Nb4Sn3 [I-43d, no. 220] by r2SCAN -> theoretical density 8.50 g/cm3, energy above the lowest-energy combination of other phases 161 meV per atom, atomisation energy per atom 5.10 eV/atom, DOS at the Fermi level 0.84 per eV per atom
C5H4Cl2Cu3N3 [P21/m, no. 11], conduction electrons by HSE06 + SOC -> maximum power factor divided by relaxation time at 300 K 6.0 ×10¹⁰ W/(m K² s), maximum power factor divided by relaxation time at 600 K 10 ×10¹⁰ W/(m K² s), maximum power factor divided by relaxation time at 900 K 12 ×10¹⁰ W/(m K² s)
Rb2Pb2Pt2O7 [P-1] by HSE06 -> atomic volume 17.1 Å³/atom
Cs2SeI4 [I4/mmm] by HSE06 -> computed smallest valence-to-conduction band gap at the same k-point 2.631 eV
Ca4RuIn [C2/c] by r2SCAN -> interband contribution to ε_2 at 3 eV 7.2, interband contribution to ε_2 at 5 eV 3.3
Ti6HfNb2In3 [Cmmm, no. 65], +2.4% biaxial strain in the (001) plane, other dimensions held by PBEsol -> lowest Γ-point phonon frequency excluding acoustic modes (imaginary reported as negative) 39.91 cm^-1
Ni14IrGe [Amm2, no. 38] by r2SCAN -> main component V_zz of the EFG tensor at Ge -5.61 ×10²¹ V/m², asymmetry parameter of the electric field gradient at Ge 0.12, abs(C_Q) for Ge 26.6 MHz, highest ν_NQR(Ge) 4.42 MHz
Cu3AsSe3S [Cm] by r2SCAN -> shear modulus of elasticity 28 GPa, modulus of elasticity 75 GPa
Zr3N2 [Fddd, no. 70] by r2SCAN -> bulk modulus K 192 GPa
MgRuGa5 [P4/mmm, no. 123] by r2SCAN -> wavelength of the reflectance dip 430 nm, reflectance at the dip 48 %
SrRu3O9 [P21/m, no. 11] by r2SCAN (remark: may be too low, without LO-TO splitting) -> highest lattice vibrational frequency 727 cm^-1
Heusler MgNi2Sn, isolated Rh impurity by r2SCAN (remark: it replaces Ni; with a chemical potential of -0.03 eV for the replaced atom) -> E_sol relative to the pure solute element -0.75 eV
Pnma Ir2Si (010)/Pm-3n W (100) junction by r2SCAN+rVV10 -> W_sep 5.88 J/m², minimum distance across the interface d_min 2.50 Å, Φ(Ir2Si) − Φ(W) 0.127 eV
YAuSb [P63/mmc, no. 194] by r2SCAN -> elastic modulus c11 140 GPa, elastic modulus c12 89.2 GPa, elastic modulus c13 48.1 GPa, elastic modulus c33 95.0 GPa, elastic modulus c44 47.1 GPa
(Ga2O3)0.409(In2O3)0.409(ZnO)0.182 glass by r2SCAN+rVV10 (remark: a learned potential made the glass; this method failed its lab check; its conductivities tend to be low) -> Allen–Feldman thermal conductivity κ_AF at T = 600 K 0.934 W/(m·K)
V5CrAl2 [I4/mmm, no. 139] by r2SCAN -> abs(C_Q) for Al 4.02 MHz, highest ν_NQR(Al) 1.21 MHz
Tl2MnHf2Se6 [C2/m, no. 12] by r2SCAN+rVV10 -> mean onsite force constant of the thallium atoms 26 N/m, mean onsite force constant of the manganese atoms 55 N/m, mean onsite force constant of the hafnium atoms 140 N/m, mean onsite force constant of the selenium atoms 102 N/m
Rh2CoSn [I4/mmm, no. 139] by r2SCAN -> DOS(E_F) 0.35 per eV per atom
β-gallium(II) sulfide [P63/mmc, no. 194], p-type carriers by HSE06 + SOC -> thermopower S with 1e+18 carriers/cm³ at 600 K 579 μV/K, thermopower S with 1e+19 carriers/cm³ at 600 K 382 μV/K, thermopower S with 1e+20 carriers/cm³ at 600 K 190 μV/K
Ca3Au2Sn3 [Cmcm], 119Sn Mössbauer spectrum by r2SCAN -> mean IS (vs. CaSnO3 or SnO2) 1.92 mm/s
scandium phosphide [Pm-3m, no. 221] by HSE06 (remark: doubtful) -> average Fermi velocity 3.489 10⁵ m/s
calcium azide [Fddd, no. 70], N vacancy, site 16g at 0.12 0.12 0.5, in equilibrium with the phases into which the crystal would decompose by r2SCAN with HSE06 band edges -> ΔH_f (E_F = E_VBM + E_g/2) -0.48 eV
SrRh2Sb2 [C2/m, no. 12] by r2SCAN -> elastic modulus c46 -3.1 GPa
Cu4O(PO4)2 [P-1], neutral Cu vacancy, site 2i at 0.39 0.61 0.76, Cu-rich by r2SCAN -> formation energy of the unrelaxed defect 4.06 eV, change in total magnetic moment 1.1 μB